## orthorhombic ordered CsNa0.5Li0.5Te0.25Se0.75 (space group Fmm2, no. 42)
WC results
unit cell volume (48 atoms): 1557 Å³

## cubic CrRu3 (space group Pm-3m, no. 221)
PET-OMat-S (machine-learned potential) results
unit cell volume (Z = 1): 53.50 Å³

## GeB2O3F2 (space group P31m)
r2SCAN+D4 results
unit cell volume (8 atoms): 77.60 Å³
volume per atom: 9.700 Å³

## CdPd (space group Pm-3m)
SevenNet-l3i5 (machine-learned potential) results
unit cell volume (Z = 1): 35.42 Å³
volume per atom: 17.71 Å³

## orthorhombic F3Hg3O2Tl (space group Cmc21, no. 36)
r2SCAN+rVV10 results
unit cell volume (Z = 4): 591.1 Å³

## hexagonal Au2SbSn (space group P-6m2, no. 187)
r2SCAN results
unit cell volume: 93.92 Å³
number of atoms in the cell: 4

## MoSi2-type Al2Os
revPBE+D3 results
unit cell volume (Z = 2): 80.94 Å³
volume per atom: 13.49 Å³

## PtAu2MoO6 (space group Cmmm)
r2SCAN results
unit cell volume: 249.2 Å³
number of formula units Z: 2
volume per atom: 12.46 Å³